Computed values

HSE06 gives NH4AsO2 (space group P21/c) a computed smallest direct gap of 5.16 eV and a computed band gap including spin-orbit coupling of 4.89 eV.
r2SCAN+rVV10 predicts that RbLiLa2Te4 (space group Cmcm) has an energy above the convex hull of 10 meV/atom, a cohesive energy of 4.29 eV atom⁻¹, a calculated density of 5.03 g/cm^3 and a ΔEf with SOC of -1.666 eV atom⁻¹.
r2SCAN+rVV10 gives defect chalcopyrite ZnIn2Te4 (at 600 kelvin) a median mean free path of heat-carrying phonons of 31 nm, a median group velocity of heat-carrying phonons of 1.6 km s⁻¹ and a median heat-carrier lifetime of 20 ps.
r2SCAN+rVV10 with HSE06 band edges predicts that Te on Se's site in Ag2CdGeTe3Se (space group Cm) (in the growth that favours it most) has a defect formation energy of the 0 charge state for EF at the valence band edge of -0.06 eV.